## Mg1 Se2 Zn1 [R-3m, No. 166]
PBEsol results
lowest zone-centre optic mode frequency (negative when imaginary): 56.34 cm^-1

## Cu3Au-type Pt₃In
PBE results
lowest zone-centre optic mode frequency (negative when imaginary): 96.48 cm^-1